tetragonal TaO(AsO₄) [P4/n], electrons as charge carriers by r²SCAN+SOC -> Seebeck coefficient α for a doping density of 1e+18/cm³ at 600 K -590 μV/K, Seebeck coefficient α for a doping density of 1e+19/cm³ at 600 K -392 μV/K, Seebeck coefficient α for a doping density of 1e+20/cm³ at 600 K -206 μV/K, Seebeck coefficient α for a doping density of 1e+21/cm³ at 600 K -85 μV/K
rhombohedral MgZr(SO₄)₃ [R3c], p-type transport by r²SCAN+SOC (remark: The holes are so heavy that they may hop rather than move in bands, which the calculation assumes) -> Seebeck coefficient α for a doping density of 1e+18/cm³ at 600 K 796 μV/K, Seebeck coefficient α for a doping density of 1e+19/cm³ at 600 K 598 μV/K, Seebeck coefficient α for a doping density of 1e+20/cm³ at 600 K 400 μV/K, Seebeck coefficient α for a doping density of 1e+21/cm³ at 600 K 208 μV/K
tetragonal Ga₂TeS₄ [I4/m], electrons as charge carriers by HSE06+SOC -> Seebeck coefficient α for a doping density of 1e+18/cm³ at 600 K -667 μV/K, Seebeck coefficient α for a doping density of 1e+19/cm³ at 600 K -469 μV/K, Seebeck coefficient α for a doping density of 1e+20/cm³ at 600 K -277 μV/K, Seebeck coefficient α for a doping density of 1e+21/cm³ at 600 K -111 μV/K
SrAg2GeSeS3 [P1], holes by r²SCAN+SOC (remark: The undoped crystal's own electrons and holes change the coefficient by 10 μV/K or more up to 10¹⁸ per cm³ at 900 K, and the second set's often at heavier doping and lower temperature too. Those values hang on the gap, and on giving electrons and holes the same relaxation time. r2SCAN usually makes a gap too narrow. HSE06 gives these bands a gap of 1.25 eV) -> Seebeck coefficient α for a doping density of 1e+18/cm³ at 600 K 485 μV/K, Seebeck coefficient α for a doping density of 1e+19/cm³ at 600 K 290 μV/K, Seebeck coefficient α for a doping density of 1e+20/cm³ at 600 K 120 μV/K
Ca2MgSb2 [Cmc21], electrons by r²SCAN+SOC (remark: The undoped crystal's own electrons and holes change the coefficient by 10 μV/K or more up to 10¹⁸ per cm³ at 900 K, and the second set's often at heavier doping and lower temperature too. Those values hang on the gap, and on giving electrons and holes the same relaxation time. r2SCAN usually makes a gap too narrow. HSE06 gives these bands a gap of 0.85 eV) -> Seebeck coefficient α for a doping density of 1e+18/cm³ at 600 K -481 μV/K, Seebeck coefficient α for a doping density of 1e+19/cm³ at 600 K -287 μV/K, Seebeck coefficient α for a doping density of 1e+20/cm³ at 600 K -116 μV/K
Ba2MgBi2 [Cmc21], electrons by r²SCAN+SOC (remark: The undoped crystal's own electrons and holes change the coefficient by 10 μV/K or more up to 10¹⁸ per cm³ at 600 K and up to 10¹⁹ at 900 K, and the second set's often at heavier doping and lower temperature too. Those values hang on the gap, and on giving electrons and holes the same relaxation time. r2SCAN usually makes a gap too narrow. HSE06 gives these bands a gap of 0.47 eV) -> Seebeck coefficient α for a doping density of 1e+18/cm³ at 600 K -441 μV/K, Seebeck coefficient α for a doping density of 1e+19/cm³ at 600 K -298 μV/K, Seebeck coefficient α for a doping density of 1e+20/cm³ at 600 K -128 μV/K, Seebeck coefficient α for a doping density of 1e+21/cm³ at 600 K -50 μV/K
jervisite (NaScSi₂O₆), p-type transport by r²SCAN+SOC -> Seebeck coefficient α for a doping density of 1e+18/cm³ at 600 K 729 μV/K, Seebeck coefficient α for a doping density of 1e+19/cm³ at 600 K 531 μV/K, Seebeck coefficient α for a doping density of 1e+20/cm³ at 600 K 337 μV/K, Seebeck coefficient α for a doping density of 1e+21/cm³ at 600 K 167 μV/K
cubic ThOs₄As₁₂ [Im3̄], p-type transport by HSE06+SOC -> Seebeck coefficient α for a doping density of 1e+18/cm³ at 600 K 445 μV/K, Seebeck coefficient α for a doping density of 1e+19/cm³ at 600 K 266 μV/K, Seebeck coefficient α for a doping density of 1e+20/cm³ at 600 K 112 μV/K
monoclinic Ga₃BN₄ [Cm], electrons as charge carriers by HSE06+SOC -> Seebeck coefficient α for a doping density of 1e+18/cm³ at 600 K -428 μV/K, Seebeck coefficient α for a doping density of 1e+19/cm³ at 600 K -236 μV/K, Seebeck coefficient α for a doping density of 1e+20/cm³ at 600 K -84 μV/K
rhombohedral YInS₂ [R3m], electrons as charge carriers by r²SCAN+SOC (remark: The undoped crystal's own electrons and holes change the coefficient by 10 μV/K or more up to 10¹⁸ per cm³ at 900 K, and the second set's often at heavier doping and lower temperature too. Those values hang on the gap, and on giving electrons and holes the same relaxation time. r2SCAN usually makes a gap too narrow. HSE06 gives these bands a gap of 1.46 eV) -> Seebeck coefficient α for a doping density of 1e+18/cm³ at 600 K -687 μV/K, Seebeck coefficient α for a doping density of 1e+19/cm³ at 600 K -490 μV/K, Seebeck coefficient α for a doping density of 1e+20/cm³ at 600 K -299 μV/K, Seebeck coefficient α for a doping density of 1e+21/cm³ at 600 K -143 μV/K
cubic calcium fluorotitanate [Fm3̄m], electrons as charge carriers by r²SCAN+SOC (remark: The electrons are so heavy that they may hop rather than move in bands, which the calculation assumes) -> Seebeck coefficient α for a doping density of 1e+18/cm³ at 600 K -872 μV/K, Seebeck coefficient α for a doping density of 1e+19/cm³ at 600 K -674 μV/K, Seebeck coefficient α for a doping density of 1e+20/cm³ at 600 K -475 μV/K, Seebeck coefficient α for a doping density of 1e+21/cm³ at 600 K -276 μV/K
orthorhombic Ca₂MgO₃ [Immm], electrons as charge carriers by r²SCAN+SOC -> Seebeck coefficient α for a doping density of 1e+18/cm³ at 600 K -590 μV/K, Seebeck coefficient α for a doping density of 1e+19/cm³ at 600 K -394 μV/K, Seebeck coefficient α for a doping density of 1e+20/cm³ at 600 K -217 μV/K, Seebeck coefficient α for a doping density of 1e+21/cm³ at 600 K -90 μV/K